First-principles data

r2SCAN+rVV10 predicts that Sb2 Se3 Te1 Y6 [C2/m] has a principal component of the electric field gradient at the antimony site of 1.63 ×10²¹ V/m², a Sb quadrupolar asymmetry parameter η_Q of 0.39, a Sb quadrupolar coupling constant C_Q (absolute value) of 21.4 MHz, a highest NQR transition frequency for Sb of 6.25 MHz, a principal component of the electric field gradient at the tellurium site of 4.35 ×10²¹ V/m² and a Te quadrupolar asymmetry parameter η_Q of 0.24.
r2SCAN+rVV10 predicts that C₆H₃ONCl₄ [P-1] has a principal component of the electric field gradient at the oxygen site of -16.1 ×10²¹ V/m², an O quadrupolar asymmetry parameter η_Q of 0.01, an O quadrupolar coupling constant C_Q (absolute value) of 9.99 MHz, a highest NQR transition frequency for O of 3.00 MHz, a principal component of the electric field gradient at the nitrogen site of -4.11 ×10²¹ V/m² and a N quadrupolar asymmetry parameter η_Q of 0.55.
r2SCAN+rVV10 gives Rb2MnZrS4 [Fddd] a principal component of the electric field gradient at the rubidium site of 2.81 ×10²¹ V/m², a Rb quadrupolar asymmetry parameter η_Q of 0.05, a Rb quadrupolar coupling constant C_Q (absolute value) of 9.08 MHz, a highest NQR transition frequency for Rb of 4.54 MHz, a principal component of the electric field gradient at the manganese site of -3.50 ×10²¹ V/m² and a Mn quadrupolar asymmetry parameter η_Q of 0.16.
r2SCAN predicts that Al6 Ca1 Pt4 [P-6m2] has a principal component of the electric field gradient at the calcium site of -1.68 ×10²¹ V/m², a Ca quadrupolar asymmetry parameter η_Q of 0.00, a Ca quadrupolar coupling constant C_Q (absolute value) of 1.66 MHz and a highest NQR transition frequency for Ca of 0.355 MHz.
r2SCAN gives SnNbF6 [C2/m] a principal component of the electric field gradient at the tin site of 2.45 ×10²¹ V/m², a Sn quadrupolar asymmetry parameter η_Q of 0.89, a principal component of the electric field gradient at the niobium site of -12.5 ×10²¹ V/m², a Nb quadrupolar asymmetry parameter η_Q of 0.49, a Nb quadrupolar coupling constant C_Q (absolute value) of 96.6 MHz and a highest NQR transition frequency for Nb of 15.8 MHz.
r2SCAN+U predicts that CsK2Mn3(P2O7)2Cl [P2/c] has a principal component of the electric field gradient at the cesium site of 8.86 ×10²¹ V/m², a Cs quadrupolar asymmetry parameter η_Q of 0.41, a Cs quadrupolar coupling constant C_Q (absolute value) of 0.735 MHz, a highest NQR transition frequency for Cs of 0.155 MHz, a principal component of the electric field gradient at the potassium site of -1.71 ×10²¹ V/m² and a K quadrupolar asymmetry parameter η_Q of 0.74.
r2SCAN predicts that P2 Pt5 Sr1 [Immm] has a principal component of the electric field gradient at the strontium site of 4.14 ×10²¹ V/m², a Sr quadrupolar asymmetry parameter η_Q of 0.16, a Sr quadrupolar coupling constant C_Q (absolute value) of 30.5 MHz, a highest NQR transition frequency for Sr of 5.08 MHz, a principal component of the electric field gradient at the phosphorus site of 5.91 ×10²¹ V/m² and a P quadrupolar asymmetry parameter η_Q of 0.29.
r2SCAN gives Co1 Pd1 Sn1 Ti1 [I-4m2] a principal component of the electric field gradient at the tin site of 9.41 ×10²¹ V/m² and a Sn quadrupolar asymmetry parameter η_Q of 0.00.
r2SCAN gives Al1 Pd6 Zr1 [P4/mmm] a principal component of the electric field gradient at the zirconium site of -0.03 ×10²¹ V/m², a principal component of the electric field gradient at the aluminum site of -0.14 ×10²¹ V/m², an Al quadrupolar asymmetry parameter η_Q of 0.00, an Al quadrupolar coupling constant C_Q (absolute value) of 0.488 MHz and a highest NQR transition frequency for Al of 0.146 MHz.
r2SCAN predicts that Fr1 Ga1 O2 [Ima2] has a principal component of the electric field gradient at the francium site of 1.54 ×10²¹ V/m², a Fr quadrupolar asymmetry parameter η_Q of 0.90, a principal component of the electric field gradient at the gallium site of -0.30 ×10²¹ V/m², a Ga quadrupolar asymmetry parameter η_Q of 0.10, a Ga quadrupolar coupling constant C_Q (absolute value) of 1.25 MHz and a highest NQR transition frequency for Ga of 0.626 MHz.
r2SCAN+U+rVV10 predicts that Co(H2PO2)Cl·H2O [Pbca] has a principal component of the electric field gradient at the cobalt site of 9.42 ×10²¹ V/m², a Co quadrupolar asymmetry parameter η_Q of 0.34, a Co quadrupolar coupling constant C_Q (absolute value) of 95.6 MHz, a highest NQR transition frequency for Co of 20.3 MHz, a principal component of the electric field gradient at the phosphorus site of -3.16 ×10²¹ V/m² and a P quadrupolar asymmetry parameter η_Q of 0.92.
r2SCAN predicts that Ca2RhPdP2 [Pmc21] has a principal component of the electric field gradient at the rhodium site of -10.4 ×10²¹ V/m² and a Rh quadrupolar asymmetry parameter η_Q of 0.54.
r2SCAN predicts that In2 Pd2 Sr1 [I4/mmm] has a principal component of the electric field gradient at the strontium site of 0.49 ×10²¹ V/m², a Sr quadrupolar asymmetry parameter η_Q of 0.00, a Sr quadrupolar coupling constant C_Q (absolute value) of 3.62 MHz and a highest NQR transition frequency for Sr of 0.603 MHz.
r2SCAN predicts that C2 Dy1 W1 [Pnma] has a principal component of the electric field gradient at the tungsten site of 19.5 ×10²¹ V/m² and a W quadrupolar asymmetry parameter η_Q of 0.52.
r2SCAN+rVV10 predicts that Sb1 Te3 Y4 [I4/mmm] has a principal component of the electric field gradient at the antimony site of -3.75 ×10²¹ V/m², a Sb quadrupolar asymmetry parameter η_Q of 0.00, a Sb quadrupolar coupling constant C_Q (absolute value) of 49.2 MHz and a highest NQR transition frequency for Sb of 14.8 MHz.
r2SCAN gives Pd5 Si2 Y1 [Immm] a principal component of the electric field gradient at the yttrium site of -4.24 ×10²¹ V/m², an Y quadrupolar asymmetry parameter η_Q of 0.64, a principal component of the electric field gradient at the silicon site of 3.02 ×10²¹ V/m² and a Si quadrupolar asymmetry parameter η_Q of 0.01.
r2SCAN+rVV10 predicts that TaSeS [R3m] has a principal component of the electric field gradient at the tantalum site of -15.5 ×10²¹ V/m², a Ta quadrupolar asymmetry parameter η_Q of 0.00, a Ta quadrupolar coupling constant C_Q (absolute value) of 1190 MHz, a highest NQR transition frequency for Ta of 255 MHz, a principal component of the electric field gradient at the selenium site of -7.15 ×10²¹ V/m² and a Se quadrupolar asymmetry parameter η_Q of 0.00.
r2SCAN gives MnRu4Al3 [P4/mmm] a principal component of the electric field gradient at the manganese site of 0.27 ×10²¹ V/m², a Mn quadrupolar asymmetry parameter η_Q of 0.50, a Mn quadrupolar coupling constant C_Q (absolute value) of 2.16 MHz, a highest NQR transition frequency for Mn of 0.621 MHz, a principal component of the electric field gradient at the ruthenium site of 1.62 ×10²¹ V/m² and a Ru quadrupolar asymmetry parameter η_Q of 0.76.
r2SCAN predicts that Ag1 La2 O4 [I4/mmm] has a principal component of the electric field gradient at the silver site of 12.4 ×10²¹ V/m², an Ag quadrupolar asymmetry parameter η_Q of 0.00, a principal component of the electric field gradient at the lanthanum site of 4.50 ×10²¹ V/m², a La quadrupolar asymmetry parameter η_Q of 0.00, a La quadrupolar coupling constant C_Q (absolute value) of 22.4 MHz and a highest NQR transition frequency for La of 4.81 MHz.
r2SCAN+rVV10 gives C15H16N2OS [P21] a principal component of the electric field gradient at the oxygen site of -13.9 ×10²¹ V/m², an O quadrupolar asymmetry parameter η_Q of 0.07, an O quadrupolar coupling constant C_Q (absolute value) of 8.61 MHz, a highest NQR transition frequency for O of 2.58 MHz, a principal component of the electric field gradient at the sulfur site of -20.3 ×10²¹ V/m² and a S quadrupolar asymmetry parameter η_Q of 0.79.
r2SCAN predicts that Ni1 P1 Sc1 [Pnma] has a principal component of the electric field gradient at the scandium site of -1.15 ×10²¹ V/m², a Sc quadrupolar asymmetry parameter η_Q of 0.72, a Sc quadrupolar coupling constant C_Q (absolute value) of 6.14 MHz, a highest NQR transition frequency for Sc of 1.24 MHz, a principal component of the electric field gradient at the nickel site of 1.47 ×10²¹ V/m² and a Ni quadrupolar asymmetry parameter η_Q of 0.38.
r2SCAN predicts that TiZnSb [P4/nmm] has a principal component of the electric field gradient at the titanium site of 2.12 ×10²¹ V/m², a Ti quadrupolar asymmetry parameter η_Q of 0.00, a Ti quadrupolar coupling constant C_Q (absolute value) of 12.7 MHz, a highest NQR transition frequency for Ti of 2.71 MHz, a principal component of the electric field gradient at the zinc site of -3.77 ×10²¹ V/m² and a Zn quadrupolar asymmetry parameter η_Q of 0.00.
r2SCAN predicts that Pt5 Si1 Tl1 [P4/mmm] has a principal component of the electric field gradient at the thallium site of 7.16 ×10²¹ V/m², a Tl quadrupolar asymmetry parameter η_Q of 0.00 and a Si quadrupolar asymmetry parameter η_Q of 0.00.
r2SCAN gives Fe2 O3 Pr2 Se2 [I4/mmm] a principal component of the electric field gradient at the iron site of 8.47 ×10²¹ V/m², a Fe quadrupolar asymmetry parameter η_Q of 0.30, a principal component of the electric field gradient at the selenium site of -3.77 ×10²¹ V/m² and a Se quadrupolar asymmetry parameter η_Q of 0.00.
r2SCAN gives Au1 Ga3 Ge2 Y3 [P-62m] a principal component of the electric field gradient at the germanium site of -12.6 ×10²¹ V/m², a Ge quadrupolar asymmetry parameter η_Q of 0.00, a Ge quadrupolar coupling constant C_Q (absolute value) of 59.9 MHz and a highest NQR transition frequency for Ge of 9.98 MHz.
r2SCAN gives Ga4 In1 Mg3 [Pmma] a principal component of the electric field gradient at the indium site of 2.68 ×10²¹ V/m², an In quadrupolar asymmetry parameter η_Q of 0.32, an In quadrupolar coupling constant C_Q (absolute value) of 49.9 MHz and a highest NQR transition frequency for In of 8.25 MHz.
r2SCAN+rVV10 gives C26H28CoF2N4O10 [P-1] a principal component of the electric field gradient at the cobalt site of -13.2 ×10²¹ V/m², a Co quadrupolar asymmetry parameter η_Q of 0.40, a Co quadrupolar coupling constant C_Q (absolute value) of 134 MHz, a highest NQR transition frequency for Co of 28.3 MHz, a principal component of the electric field gradient at the fluorine site of 27.4 ×10²¹ V/m² and a F quadrupolar asymmetry parameter η_Q of 0.20.
r2SCAN+rVV10 predicts that B1 F1 Se1 [C2/m] has a principal component of the electric field gradient at the boron site of -0.67 ×10²¹ V/m², a B quadrupolar asymmetry parameter η_Q of 0.26, a B quadrupolar coupling constant C_Q (absolute value) of 0.658 MHz, a highest NQR transition frequency for B of 0.333 MHz, a principal component of the electric field gradient at the selenium site of -13.2 ×10²¹ V/m² and a Se quadrupolar asymmetry parameter η_Q of 0.75.
r2SCAN predicts that Ba1 In3 Pd2 [Cmcm] has a principal component of the electric field gradient at the barium site of -9.20 ×10²¹ V/m², a Ba quadrupolar asymmetry parameter η_Q of 0.29, a Ba quadrupolar coupling constant C_Q (absolute value) of 52.5 MHz, a highest NQR transition frequency for Ba of 26.6 MHz, a principal component of the electric field gradient at the palladium site of -4.10 ×10²¹ V/m² and a Pd quadrupolar asymmetry parameter η_Q of 0.48.
r2SCAN gives CmNbO4 [P2/c] a principal component of the electric field gradient at the niobium site of -11.7 ×10²¹ V/m², a Nb quadrupolar asymmetry parameter η_Q of 0.15, a Nb quadrupolar coupling constant C_Q (absolute value) of 90.6 MHz and a highest NQR transition frequency for Nb of 15.1 MHz.
r2SCAN gives Cu4 Sb3 Sn1 Sr2 [P-4m2] a principal component of the electric field gradient at the strontium site of 1.97 ×10²¹ V/m², a Sr quadrupolar asymmetry parameter η_Q of 0.41, a Sr quadrupolar coupling constant C_Q (absolute value) of 14.5 MHz, a highest NQR transition frequency for Sr of 2.38 MHz, a principal component of the electric field gradient at the tin site of -24.4 ×10²¹ V/m² and a Sn quadrupolar asymmetry parameter η_Q of 0.00.
r2SCAN+U predicts that Ca1 Fe4 O12 Sr3 [Amm2] has a principal component of the electric field gradient at the calcium site of -1.08 ×10²¹ V/m², a Ca quadrupolar asymmetry parameter η_Q of 0.29, a Ca quadrupolar coupling constant C_Q (absolute value) of 1.07 MHz, a highest NQR transition frequency for Ca of 0.227 MHz, a principal component of the electric field gradient at the iron site of 0.38 ×10²¹ V/m² and a Fe quadrupolar asymmetry parameter η_Q of 0.68.